r²SCAN with HSE06's shift gives melt-quenched amorphous Hf₀.₅₃Al₀.₁₉Nb₀.₁₇Zr₀.₁₁O₁.₉₉ (remark: a learned potential made the glass) a computed band gap energy by the Tauc method of 4.459 eV and an index of refraction at 633 nm of 2.069. r²SCAN with HSE06's shift predicts that amorphous Zr32Ta27Al26Hf15 oxide (remark: a learned potential made the glass) has a computed band gap energy by the Tauc method of 4.830 eV and an index of refraction at 633 nm of 2.063. r²SCAN with HSE06's shift predicts that amorphous B58Si30Y12 oxide (remark: a learned potential made the glass) has a computed band gap energy by the Tauc method of 7.017 eV and an index of refraction at 633 nm of 1.561. r²SCAN with HSE06's shift predicts that melt-quenched amorphous Al₀.₆₆Si₀.₂Zr₀.₁₄O₁.₆₇ (remark: a learned potential made the glass) has a computed band gap energy by the Tauc method of 5.720 eV and an index of refraction at 633 nm of 1.726. r²SCAN with HSE06's shift predicts that melt-quenched amorphous Al₀.₃₈Nb₀.₁₁Te₀.₅₁O₁.₈₆₅ (remark: a learned potential made the glass) has a computed band gap energy by the Tauc method of 3.808 eV and an index of refraction at 633 nm of 1.999. r²SCAN with HSE06's shift gives melt-quenched amorphous Ge₀.₁₇As₀.₁₃Te₀.₂₇Se₀.₄₃ (remark: a learned potential made the glass; this method failed a lab check: Tauc gap, between like materials) a computed band gap energy by the Tauc method of 1.123 eV.